| Compound | Space group | Theory | Remark | Result |
|---|---|---|---|---|
| NaOH·3H2O | Pc | r²SCAN+rVV10 | - | magnetic moment 0.00 μB per formula unit |
| C2H6B2F2 | P-1 | r²SCAN+D4 | - | net magnetic moment 0.00 μB per formula unit |
| HfNi12Ga3 | P4/mmm | PBE | - | total spin moment per formula unit 0.04 μB |
| CaPdMnGe2 | I-4m2 | PBEsol | other calculations of this phase find no net moment | net moment 2.96 μB/formula unit |
| YAuIn | P-62m | PBE | - | magnetic moment 0.00 μB per formula unit |
| LuYBr3Cl3 | R3 | r²SCAN+rVV10 | - | magnetic moment per formula unit 0.00 μB |
| NaBi2 | P4/nmm | r²SCAN+rVV10 | - | magnetic moment 0.00 μB per formula unit |
| HgPtS2 | P2_1/c | r²SCAN+rVV10 | - | net magnetic moment 0.00 μB/formula unit |
| SrPbFeNbO6 | F-43m | vdW-DF | not the ground state | total magnetic moment per formula unit 4.93 μB |
| IrAg3N | Pm-3m | PBE | doubtful; another spin order may be lower | net magnetic moment 0.73 μB per formula unit |
| SrVGe2O7 | Cmcm | r2SCAN | another spin order may be lower | total magnetic moment 1.00 μB/formula unit |
| Cs2MnAs2 | Cmcm | PBE | another spin order may be lower | total magnetic moment per formula unit 3.38 μB |
| Cs2Cu2TiSiO6 | P2/c | r²SCAN+rVV10 | - | total magnetic moment 0.00 μB per formula unit |
| Cs3SbO4 | Pmmn | r2SCAN | - | magnetic moment 0.00 μB per formula unit |
| ScCr2F7 | C2/m | r²SCAN+U | - | magnetic moment 0.00 μB per formula unit |
| Zr3N4 | Cmcm | r2SCAN | - | magnetic moment per formula unit 0.00 μB |
| GaVO4 | I-4 | r2SCAN | - | net moment per formula unit 0.00 μB |
| Tm2S3 | Immm | r2SCAN | 4f moments left out | total magnetic moment 0.00 μB/formula unit |
| Ho7S8 | Fm-3m | r2SCAN | 4f moments left out | total spin moment 0.00 μB per formula unit |
| BaTe | Cmcm | HSE06+D3 | - | magnetic moment 0.00 μB/formula unit |
| L10 MnPt | - | PBE0 | in its own antiferromagnetic order | magnetic moment 0.00 μB/formula unit |
| zinc-blende AgI | - | r²SCAN+rVV10 | - | total spin moment 0.00 μB/formula unit |
| NaP | P2_12_12_1 | r²SCAN+rVV10 | - | net moment 0.00 μB/formula unit |
| Rb2WS4 | Ama2 | r²SCAN+rVV10 | - | total magnetic moment 0.00 μB per formula unit |